Cd3ZnS2Se2 in Pmm2
functional: DFT (PBEsol)
unit-cell volume: 199.4 Å³
number of formula units Z: 1

intermetallic Mo3Cr3Sn2 in R32
functional: PET-OMat-S (machine-learned potential)
unit-cell volume (hexagonal axes): 368.2 Å³
number of formula units Z: 3

Y4InN5 (yttrium indium nitride) in R-3m
functional: r²SCAN+rVV10
volume of the unit cell (hexagonal axes, Z = 3): 423.6 Å³

Lu2NbO5F in P2/c
functional: hybrid DFT (HSE06)
volume of the unit cell (18 atoms): 223.6 Å³

intermetallic AgCo2Sn4 in R-3m
functional: DFT (PBEsol)
unit cell volume (hexagonal axes): 400.6 Å³
number of atoms in the cell: 21

In2NP in P3m1
functional: PET-OMat-S (machine-learned potential)
unit cell volume: 84.12 Å³
number of atoms in the cell: 4
volume per atom: 21.03 Å³

intermetallic RuAu3 in Pm-3m
functional: BEEF-vdW
conventional cell volume: 69.83 Å³
number of atoms in the cell: 4
volume per atom: 17.46 Å³

GeO2 in P6422
functional: DFT (r2SCAN)
volume of the conventional unit cell: 147.8 Å³
number of atoms in the cell: 9
volume per atom: 16.42 Å³

Pt2NiSi6 (platinum nickel silicide) in P-3m1
functional: DFT (r2SCAN)
unit-cell volume: 135.5 Å³
number of formula units Z: 1

Ca4Mg2Te5S in C2/m
functional: DFT (r2SCAN)
unit cell volume: 697.1 Å³
number of atoms in the cell: 24

ordered Ni2Ge0.75Si0.25 in Pmm2
functional: MACE-MPA-0 (machine-learned potential)
unit-cell volume (12 atoms): 139.8 Å³

CsAuSe2O8 in P-1
functional: DFT (r2SCAN)
volume of the conventional unit cell (Z = 1): 207.6 Å³
volume per atom: 17.30 Å³

intermetallic BaCdPt in P4/nmm
functional: DFT (LDA)
volume of the unit cell (Z = 2): 152.0 Å³

WTeO6 in P4mm
functional: DFT (PBE)
remark: doubtful
volume of the unit cell: 111.8 Å³
number of formula units Z: 1

intermetallic HfNb2Mo in P4/mmm
functional: DFT (PBEsol)
unit cell volume: 71.14 Å³
number of formula units Z: 1
volume per atom: 17.79 Å³

YNiTiS5 (yttrium nickel titanium sulfide) in P-1
functional: r²SCAN+rVV10
cell volume: 627.5 Å³
number of formula units Z: 4

Cu6InP3 (copper indium phosphide) in P4/mmm
functional: r²SCAN+rVV10
unit cell volume (10 atoms): 153.7 Å³
volume per atom: 15.37 Å³

CaLi4P2 in Cmmm
functional: DFT (PBEsol)
remark: doubtful: two programs disagree under PBEsol
volume of the conventional unit cell (Z = 2): 245.0 Å³

Hf2Pt2SnGe (hafnium platinum tin germanide) in R3m
functional: r²SCAN+rVV10
cell volume V (hexagonal axes): 361.8 Å³
number of formula units Z: 3

Cu2AlInSn2O8 in C2/m
functional: DFT (PBEsol)
unit cell volume: 333.6 Å³
number of formula units Z: 2

NiO2 in C2/m
functional: DFT (r2SCAN)
cell volume V (30 atoms): 273.9 Å³

Sr4TiSnO8 (strontium titanium tin oxide) in C2/m
functional: rigid-ion Morse (force field)
remark: doubtful
unit-cell volume (28 atoms): 403.3 Å³

Ru3Co5Si8 in Cm
functional: DFT (PBE)
conventional cell volume: 399.2 Å³
number of atoms in the cell: 32

SrRuSi3 (strontium ruthenium silicide) in I4mm
functional: DFT (r2SCAN)
conventional cell volume: 181.5 Å³
number of formula units Z: 2
volume per atom: 18.15 Å³

MoAs2 (molybdenum arsenide) in Cmc21
functional: DFT (r2SCAN)
conventional cell volume (12 atoms): 205.0 Å³
volume per atom: 17.08 Å³

HT-TiPtGe
functional: DFT (PBEsol)
cell volume (Z = 4): 183.7 Å³
volume per atom: 15.31 Å³

K3Y2CrSe6 in C2/m
functional: r²SCAN+rVV10
volume of the unit cell: 643.9 Å³
number of atoms in the cell: 24
volume per atom: 26.83 Å³

β-RuP4
functional: rVV10
unit cell volume (15 atoms): 244.0 Å³
volume per atom: 16.27 Å³

CaLa2Cu2O6 (calcium lanthanum copper oxide) in I4/mmm
functional: r²SCAN+U
unit cell volume: 282.3 Å³
number of formula units Z: 2
volume per atom: 12.83 Å³

Pt5AuP in P4/mmm
functional: DFT (PBEsol)
conventional cell volume: 107.2 Å³
number of atoms in the cell: 7
volume per atom: 15.32 Å³

ordered Ga0.5Al0.5As in P-4m2
functional: DFT (r2SCAN)
cell volume V (8 atoms): 182.6 Å³

Li3ScNp2Se6 (lithium scandium neptunium selenide) in C2/m
functional: DFT (r2SCAN)
unit-cell volume (Z = 2): 562.3 Å³